DFT results

TPSSh run on OsHBr6 in C2/m, #12, at 2 GPa finished: largest spin moment on one atom = 1.782 μB
DFT-r2SCAN run on Cs2MnFeC6N6 in Fm-3m, #225 finished: volume = 18.0 Å³/atom
r2SCAN+rVV10 run on hexagonal boron nitride (0001) covered by trigonal lanthanum oxide (0001) finished: work of separation = 0.38 J/m², shortest distance across = 3.03 Å, interface dipole = 0.39 eV
DFT-HSE06 run on scheelite-type cesium pertechnetate in I41/a, #88, (001)-oriented surface, 13.9 Å film finished: calculated band gap = 5.28 eV
HSEsol run on Rb3Sb2Br9 in P-3m1, #164 finished: calculated band gap = 2.29 eV; vs measured: optical gap 2.48 eV
DFT-r2SCAN run on ZrPt2Ag in P4/mmm finished: reflectance (450 nm) = 50 %, reflectance (550 nm) = 55 %, reflectance (633 nm) = 48 %, reflectance (650 nm) = 46 %
r2SCAN+U run on SrBi4Cu3O12 in Im-3 finished: states at the Fermi level = 0.13 per eV per atom
rVV10 run on scandium bismuth selenide (ScBi2Se4) in R-3m, #166 finished: formation energy = -0.71 eV/atom
DFT-r2SCAN run on W-Pt-Cu compound WPt6Cu5 in Cmmm, #65, paired Cu-on-W and W-on-Cu antisites, charge: 0 finished: energy to exchange two nearby atoms = -0.07 eV
DFT-r2SCAN run on copper arsenide (Cu6As) in R-3m, #166 finished: colour CIELAB (L*) = 81, colour CIELAB (a*) = -2, colour CIELAB (b*) = 1, colour CIELAB (C*) = 2
DFT-r2SCAN run on Mg-Ag-Au compound Mg7Ag2Au2 in Imm2, #44 finished: states at the Fermi level per eV per atom of its element (Ag 4d) = 0.021, states at the Fermi level per eV per atom of its element (Au 5d) = 0.031
DFT-r2SCAN run on melt-quenched amorphous Co56Si16Zr15B13 (remark: a learned potential made the glass) finished: density = 7.37 g/cm³
r2SCAN with HSE06 band edges run on Y2(CN2)3 (yttrium carbodiimide) in R-3c, #167, substitutional silicon on the nitrogen site, in equilibrium with the phases into which the crystal would decompose (remark: further charges may be stable) finished: formation energy with Fermi level at valence band top (charge +3) = -0.12 eV, formation energy with Fermi level at valence band top (charge +2) = 2.27 eV, formation energy with Fermi level at valence band top (charge +1) = 3.88 eV, formation energy with Fermi level at valence band top (charge 0) = 6.10 eV, formation energy with Fermi level at valence band top (charge -1) = 9.27 eV
DFT-PBEsol run on lanthanum cobalt lead silicide (La2Co2PbSi) in P4mm, #99 finished: lowest optical phonon at the zone centre (negative if imaginary) = 72.52 cm⁻¹
DFT-HSE06 run on Cs-Zn-Sn compound Cs2ZnSn in Cmcm, #63 finished: volume = 45.1 Å³/atom
r2SCAN+U run on yttrium manganese chromium oxide (YMnCrO5) in P21/c, #14 finished: field gradient Vzz (Y) = 4.68 ×10²¹ V/m², field gradient's asymmetry (Y) = 0.34, field gradient Vzz (Mn) = 1.79 ×10²¹ V/m², field gradient's asymmetry (Mn) = 0.97, quadrupole coupling size (Mn) = 14.3 MHz, highest NQR line (Mn) = 3.79 MHz
DFT-r2SCAN run on Nb-Rh-Au compound Nb5Rh6Au in Immm, #71 finished: plasma frequency = 3.24 eV, rms Fermi velocity = 3.05 ×10⁵ m/s, resistivity times mean free path = 16.2 ×10⁻¹⁶ Ω m², lowest plasma frequency = 2.59 eV, highest plasma frequency = 3.90 eV, resistivity times mean free path along best axis = 11.9 ×10⁻¹⁶ Ω m²
r2SCAN+rVV10 run on thallium cerium silver sulfide (TlCeAgS3) in Cmcm, #63 finished: mean Bader basin volume (Tl) = 28.9 Å³, mean Bader basin volume (Ag) = 18.9 Å³, mean Bader basin volume (Ce) = 18.3 Å³, mean Bader basin volume (S) = 26.9 Å³
HSE06 with spin–orbit coupling run on foordite (tin niobate), n-type carriers finished: Seebeck coefficient at 900 K (doping 1e+18 per cm³) = -795 μV/K, Seebeck coefficient at 900 K (doping 1e+19 per cm³) = -597 μV/K, Seebeck coefficient at 900 K (doping 1e+20 per cm³) = -399 μV/K, Seebeck coefficient at 900 K (doping 1e+21 per cm³) = -203 μV/K
GAM run on LiO (lithium peroxide) in C2/m, #12, -1.2% uniaxial strain along [010] finished: energy relative to the unstrained cell = 0.565 meV/atom, uniaxial stress, positive in tension = -1.089 GPa
DFT-r2SCAN run on Ti4C3Sb in P63/mmc, #194 finished: shear modulus = 119 GPa, Young's modulus = 294 GPa, Poisson ratio = 0.24, density = 5.83 g/cm³, hydrostatic bulk modulus = 187 GPa, universal anisotropy index = 0.01
DFT-HSE06 run on zirconium vanadium palladium arsenide (ZrV2Pd4As4) in Pm, #6 finished: calculated band gap = 0.00 eV
DFT-r2SCAN run on SrGeO4H2 in I-42d, #122 finished: r2SCAN gap without the coupling = 4.98 eV
r2SCAN with spin–orbit coupling run on Na2La2Ti3O10 in I4/mmm, electrons finished: highest power factor over relaxation time (300 K) = 4.1 ×10¹⁰ W/(m K² s), highest power factor over relaxation time (600 K) = 8.4 ×10¹⁰ W/(m K² s), highest power factor over relaxation time (900 K) = 15 ×10¹⁰ W/(m K² s)